Computed values

compound & symmetry & method & remark & result \\
\hline
orthorhombic AlBiO3 & Amm2, #38 & r2SCAN & - & total spin moment 0.00 μB per formula unit \\
tetragonal Al3Fe2Mn & P4/mmm, #123 & r²SCAN+SOC & - & total magnetic moment 3.28 μB per formula unit \\
trigonal PuPtMgO6 & P-31c, #163 & r2SCAN & - & total spin moment per formula unit 0.00 μB \\
rhombohedral Sn8Ti13N7 & R3m, #160 & r2SCAN & - & net moment per formula unit 0.00 μB \\
calcium metagermanate perovskite & Pnma, #62 & HSE06 & - & total magnetic moment 0.00 μB/formula unit \\
Aurivillius-phase Ta2Bi2PbO9 & Cmc2_1, #36 & r2SCAN & - & total magnetic moment 0.00 μB per formula unit \\
hexagonal Pb2Co3Ba & P6/mmm, #191 & HISS & doubtful: the cell isn't fully relaxed; another spin order may be lower & total spin moment per formula unit 6.57 μB \\
tetragonal Zn3Cr2Li3 & P4mm, #99 & LDA & another spin order may be lower & net magnetic moment 7.61 μB/formula unit \\
cubic CoCu3 & Fm-3m, #225 & WC & not the ground state & net moment 1.4 μB/formula unit \\
SrCrP2O7 & P21/c & r²SCAN+U & - & magnetic moment 0.00 μB/formula unit \\
tetragonal BeTaBC & P4/nmm, #129 & PBE & - & net magnetic moment 0.00 μB/formula unit \\
orthorhombic Fe2MoB4 & Immm, #71 & WC & other calculations of this phase find no net moment & total spin moment 1.35 μB/formula unit \\
GdAl2C2 & P-3m1 & r2SCAN & - & magnetic moment 7.34 μB/formula unit \\
monoclinic AlBiSr2O6 & C2/m, #12 & r2SCAN & - & magnetic moment per formula unit 0.00 μB \\
tetragonal AuFeSi2 & P4/mmm, #123 & r2SCAN & - & total spin moment 0.00 μB/formula unit \\
hexagonal TaHfC2 & P6_3/mmc, #194 & r2SCAN & - & total spin moment 0.00 μB/formula unit \\
NaNiO2 & C2/c & HSE06 & - & M_tot per f.u. 1.0 μB \\
monoclinic Hf8O15F2 & C2/c, #15 & r2SCAN & - & total magnetic moment 0.00 μB per formula unit \\
tetragonal SnNa2Sb2 & I-42d, #122 & r2SCAN & - & total magnetic moment 0.00 μB per formula unit \\
triclinic Ga16Ag15TlSe24S8 & P1, #1 & r²SCANh & - & total magnetic moment 0.00 μB/formula unit \\
pyrite-type NiSe2 & Pa-3 & HSEsol & in its own antiferromagnetic order & M_tot per f.u. 0.00 μB \\
rhombohedral Bi7Ni6Sc6Y2SrK3Se3 & R3m, #160 & r2SCAN & - & total magnetic moment 0.00 μB/formula unit \\
rhombohedral Sn3Bi2Te6 & R-3m, #166 & HSE06 & - & total magnetic moment 0.00 μB/formula unit \\
BaMg2P2 & P-3m1 & r²SCAN+rVV10 & - & net magnetic moment 0.00 μB/formula unit \\